Computed values

## Au1 Hg1 Rb1 S2 in #67
MVS results
remark: doubtful
orientationally averaged effective hole mass (harmonic average): 0.875 m_0

## C3 In2 N6 in #167, hydrogen in an interstitial position
HSE results
trap level E_t − E_v (+/−): 2.52 eV
trap depth E_c − E_t (+/−): 0.84 eV